Computed values

Within r²SCAN, monoclinic LaTaO4 (P21/c) is found to have an electron effective mass in a direction tilted 5 degrees from the c axis of 0.56 mₑ, an effective electron mass at 5° to the a* axis of 2.5 mₑ and an electron m* (∥ b) of 3.2 mₑ. Mg3Nb6O11 (magnesium niobium oxide) (P-3m1, no. 164) was studied in r²SCAN (remark: By 300 K the gap moves by over half of itself, which is too much for a theory of second order), where its valence band edge slope dE_v/dT at 300 K with fixed lattice parameters equals 0.16 meV/K, its zero-point shift ΔE_VBM without lattice expansion equals 110 meV and its fixed-lattice ΔE_VBM(300 K) equals 136 meV. GdI3 (R-3) was studied in r2SCAN+rVV10, where its electron affinity (EA) of a single layer equals 4.16 eV, its monolayer thickness excluding van der Waals radii equals 3.54 Å, its layer strain upon isolation from the bulk equals 0.5 %, its d_interlayer (bulk) equals 6.95 Å and its distance of closest approach between atoms of different layers equals 4.23 Å. Within r2SCAN with HSE06 band edges, the C_N defect in N8Si6Sr (Imm2, no. 44) (Wyckoff position 4d (0, 0.32, 0.14)) is found to have an unpaired electron number in the q = +1 state of 0.00, an unpaired electron number in the q = 0 state of 1 and an unpaired electron number in the q = -1 state of 0.00. Within r2SCAN+rVV10, BaAgCrTe3 (barium silver chromium telluride) (P2_1/m, no. 11) is found to have a stiffness coefficient c11 of 49.4 GPa, a stiffness coefficient c12 of 26.6 GPa, a stiffness coefficient c13 of 34.3 GPa, a stiffness coefficient c22 of 84.8 GPa, a stiffness coefficient c23 of 29.4 GPa and a stiffness coefficient c33 of 67.1 GPa. Within PET-MAD-S 1.6+D3(BJ) (machine-learned potential), GaAlAs2 (gallium aluminum arsenide) (P2_1/m, no. 11) is found to have a heat of formation of -0.30 eV per atom. The neutral Se_Sn defect in a sheet of PdSnSe4 (palladium tin selenide) (cell size N_atoms = 36) was studied in HSE06, where its calculated maximum bandgap in the neighbourhood of the Fermi energy equals 1.214 eV and its calculated occupied-unoccupied gap equals 1.214 eV. Cs2GaTiS4 (cesium gallium titanium sulfide) (Fddd, no. 70) was studied in r2SCAN+rVV10, where its m_e* (DOS) equals 7.9 mₑ, its N_c at 300 K equals 5.6e+20 cm^-3, its energy separation to the next conduction band of the same spin equals 0.00 eV, its m_h* equals 26 mₑ, its density-of-states mass m_d* for holes equals 17 mₑ and its N_v at 300 K equals 1.8e+21 cm^-3. PdNpBr6 (palladium neptunium bromide) (C2/m, no. 12) was studied in r2SCAN+rVV10, where its Np-site μ_spin magnitude (incl. SOC) equals 2.80 Bohr magnetons. Sc3Rh5Pd2P2 (scandium rhodium palladium phosphide) (I4/mmm, no. 139) was studied in r²SCAN, where its V_zz at the P nucleus equals -0.80 ×10²¹ V/m² and its EFG asymmetry (P) equals 0.00. Within r2SCAN+U, Tl2W3MoO12 (thallium tungsten molybdenum oxide) (C2/m, no. 12) is found to have a magnetic moment of 0.11 μB/atom. K4Ag3O6 (potassium silver oxide) (C2/m, no. 12) was studied in r²SCAN, where its magnetic moment equals 0.00 μB/atom. Within r2SCAN+rVV10, the (10-1) surface of Ca5GeSe6 (C2/m) (ending in Ca5GeSe6 over Ca5GeSe6) is found to have an outward relaxation of surface Se atoms relative to the slab center of 0.03 Å, an outward relaxation of surface Ca atoms relative to the slab center of -0.08 Å and an outward relaxation of surface Ge atoms relative to the slab center of -0.19 Å. Within r²SCAN, LaP3Si (P2_1/c, no. 14) is found to have a vibrational free energy F_vib at T = 50 K of 47 meV atom⁻¹, a vibrational free energy F_vib at T = 100 K of 44 meV atom⁻¹, a vibrational free energy F_vib at T = 200 K of 30 meV atom⁻¹, a vibrational free energy F_vib at T = 298 K of 7 meV atom⁻¹, a vibrational free energy F_vib at T = 600 K of -103 meV atom⁻¹ and a vibrational free energy F_vib at T = 1000 K of -308 meV atom⁻¹. Cs2AgNiCl6 (cesium silver nickel chloride) (I4/mmm, no. 139) was studied in r2SCAN+U+rVV10, where its heat of formation equals -1.43 eV per atom. Within r2SCAN+rVV10 with HSE06 band edges, a Re (0001) contact on ZnGeO3 (0001) (remark: this method failed a lab check: a barrier's change between two metals on one substrate) is found to have an electron barrier height of 0.190 eV and a hole barrier height of 4.27 eV.